Simulation summary

Cu(Zr) alloy at 500 K by r2SCAN -> free energy of segregation to grain boundaries -1.062 eV, segregation energy at the deepest site -1.217 eV, volume added per dissolved atom 11.840 Å³